Simulation summary

When KNiFeF6 (R-3m) is calculated with r2SCAN+U, the magnetic moment per formula unit is 0.00 μB.

We ran HSE06 on O$_{9}$S$_{2}$Zn$_{3}$ (Cmcm) and found that its magnetic moment per formula unit is 0.00 μB.

When TaW2Ge (P4/mmm) is calculated with r2SCAN, the magnetic moment per formula unit is 0.00 μB.

When O$_{14}$Sr$_{6}$ (P2$_{1}$/c) is calculated with r2SCAN (remark: the magnetic order is undecided), the magnetic moment per formula unit is 0.00 μB.

When Br$_{3}$Cd$_{2}$Cl$_{3}$K$_{2}$Te$_{4}$W$_{2}$ (P$\bar{3}$) is calculated with r2SCAN+rVV10, the magnetic moment per formula unit is 0.00 μB.

We ran r2SCAN+U on Ca$_{5}$Co$_{3}$O$_{16}$Si$_{4}$ (P$\bar{1}$) (remark: the magnetic order is undecided) and found that its magnetic moment per formula unit is 9.00 μB.

When ScHfCuZn (F-43m) is calculated with PBEsol, the magnetic moment per formula unit is 0.63 μB.

We ran PBE+U on AgCoO$_{2}$Rb (Cccm) and found that its magnetic moment per formula unit is 0.00 μB.

We ran r2SCAN on C$_{3}$Ca$_{4}$ (C2/m) and found that its magnetic moment per formula unit is 0.00 μB.

When NSSc$_{2}$ (R$\bar{3}$m) is calculated with PBEsol, the magnetic moment per formula unit is 0.00 μB.

We ran r2SCAN on Co$_{5}$GeMn$_{6}$ (Cmmm) and found that its magnetic moment per formula unit is 26.5 μB.

When ScIr2 (P63/mmc) is calculated with r2SCAN, the magnetic moment per formula unit is 0.00 μB.

When Fe$_{6}$Ge$_{3}$LuSi$_{3}$ (P$\bar{6}$m2) is calculated with LDA (VWN) (remark: another spin order may be lower), the magnetic moment per formula unit is 6.17 μB.

When hauerite (MnS$_{2}$) is calculated with PBE+D3, the magnetic moment per formula unit is 1.00 μB.

We ran LDA on CoMnPd$_{2}$ (C2/m) (remark: another spin order may be lower) and found that its magnetic moment per formula unit is 5.76 μB.

We ran r2SCAN+rVV10 on ErITe (Pmmn) (remark: 4f moments left out) and found that its magnetic moment per formula unit is 0.00 μB.